r²SCAN gives MgTa2O6 (P4_2/mnm) a Frohlich binding (hole) of 275 meV and a Frohlich binding (electron) of 276 meV.
r²SCAN predicts that ordered In0.75Al0.25P (P-43m) has a Frohlich binding (hole) of 17 meV and a Frohlich binding (electron) of 8 meV.
r²SCAN gives Ag2In2TeSe3 (C2) a Frohlich binding (hole) of 9 meV and a Frohlich binding (electron) of 4 meV.
r²SCAN gives HfS2 (R-3m) a Frohlich binding (hole) of 65 meV and a Frohlich binding (electron) of 49 meV.